DFT results

Compound	Symmetry	Theory	Remark	Net moment per formula unit [μB]
ZnOsO4	Cmmm	r2SCAN	-	0.00
Heusler ScPd2Al	Fm-3m	PBE	-	0.00
Bi2Te3-type In2Te3	R-3m	r2SCAN+rVV10	-	0.00
rhombohedral Sn4Sb3	R-3m	r2SCAN	-	0.00
triclinic PrBi8Fe7(BO3)16	P1	r2SCAN+U	4f moments left out; the magnetic order is undecided	5.00
trigonal CaMg2Bi2	P-3m1	HSE06	-	0.00
orthorhombic Mg5Ga3Sn	Amm2	r2SCAN	-	0.00
orthorhombic Sc2MnNi3	Cmmm	PBEsol	another spin order may be lower	3.92
rhombohedral Cs2Pd3PtSe6	R-3m	r2SCAN+rVV10	-	0.00
tetragonal MnAlSn	P4/nmm	LDA	other calculations of this phase find no net moment	1.69
rhombohedral Ni4Si3P9	R3	r2SCAN	-	0.00
ThCr2Si2-type CeNi2As2	-	r2SCAN	doubtful; other calculations of this phase find no net moment	0.85
cubic TiRu3C	Pm-3m	r2SCAN	-	0.00
trigonal Fr2NaMnH6	P-3m1	r2SCAN	-	0.00
triclinic Li7Nb8O24	P1	r2SCAN	the magnetic order is undecided	1.00
RhVS4	Ima2	r2SCAN+rVV10	-	0.00